{"compound": "AgCu3In", "space_group": "No. 2", "system": "(001) face, 12.1 Å thick layer", "method": "DFT (LDA)", "remark": "doubtful: it includes the strain energy of another functional's geometry", "surface energy [J/m²]": 1.22}
{"compound": "chalcopyrite zinc silicon diarsenide", "method": "HSE06 + SOC", "undoped Seebeck coefficient (a, 900 K) [μV/K]": -178, "undoped Seebeck coefficient (c, 900 K) [μV/K]": -98}
{"compound": "RuRhIn2", "space_group": "No. 123", "method": "DFT-r2SCAN", "electrons per atom (filled shells, Ru 4d)": 7.6, "band centre from the Fermi level (filled shells, Ru 4d) [eV]": -1.64, "electrons per atom (filled shells, Rh 4d)": 8.5, "band centre from the Fermi level (filled shells, Rh 4d) [eV]": -2.17, "electrons per atom (filled shells, In 5s)": 0.9, "band centre from the Fermi level (filled shells, In 5s) [eV]": -6.54}
{"compound": "tetragonal Ruddlesden-Popper Sr3Hf2O7", "space_group": "I4/mmm", "method": "DFT-r2SCAN", "mean Bader basin volume (Sr) [Å³]": 17.4, "mean Bader basin volume (Hf) [Å³]": 9.5, "mean Bader basin volume (O) [Å³]": 15.0}
{"compound": "SrPd4Te2", "space_group": "No. 136", "method": "DFT-r2SCAN", "nearest neighbours (Pd–Te) [Å]": 2.70, "nearest neighbours (Sr–Te) [Å]": 3.22}
{"compound": "Ti3Cu4Sn4", "space_group": "No. 111", "system": "(001) face", "method": "DFT-r2SCAN", "surface energy [J/m²]": 1.66}
{"compound": "LaAmBr4", "space_group": "No. 15", "method": "r²SCAN+rVV10", "electrons per atom (filled shells, La 5d)": 1.8, "band centre from the valence band top (filled shells, La 5d) [eV]": -3.88, "electrons per atom (filled shells, La 4f)": 0.2, "band centre from the valence band top (filled shells, La 4f) [eV]": -2.83, "electrons per atom (filled shells, Am 6d)": 1.0, "band centre from the valence band top (filled shells, Am 6d) [eV]": -6.18}
{"compound": "ZnGa2GeP4", "space_group": "I-4", "method": "DFT-r2SCAN", "computed least direct gap [eV]": 1.41}
{"compound": "Pd6PtZn", "space_group": "Fm-3m", "method": "DFT-r2SCAN", "mean Bader basin volume (Pd) [Å³]": 15.0, "mean Bader basin volume (Pt) [Å³]": 16.7, "mean Bader basin volume (Zn) [Å³]": 11.2}
{"compound": "FePd2Au", "space_group": "No. 160", "method": "r²SCAN + SOC", "spin magnetisation [T]": 0.72}
{"compound": "CaMo2O4", "space_group": "No. 59", "system": "600 K", "method": "r²SCAN+U", "median free path (heat carriers) [nm]": 19, "median speed (heat carriers) [km/s]": 3.2, "median lifetime (heat carriers) [ps]": 5.4}
{"compound": "C10H17N3O5", "space_group": "P-1", "method": "r²SCAN+rVV10", "mean Bader charge (C) [e]": 0.52, "mean Bader charge (H) [e]": 0.29, "mean Bader charge (O) [e]": -1.27, "mean Bader charge (N) [e]": -1.23}
{"compound": "Ag3AuF6", "space_group": "No. 14", "method": "DFT-r2SCAN", "computed band gap [eV]": 0.96}
{"compound": "CaTiPt2Sn", "space_group": "No. 119", "method": "DFT-r2SCAN", "remark": "without LO-TO splitting", "highest zone-center phonon [cm⁻¹]": 240}
{"compound": "Tl2Mn3Br8", "space_group": "No. 12", "method": "r²SCAN+U+rVV10", "computed band gap [eV]": 3.68}
{"compound": "LaIr3Zn2", "space_group": "No. 191", "method": "DFT-PBEsol", "remark": "without LO-TO splitting", "highest zone-center phonon [cm⁻¹]": 286}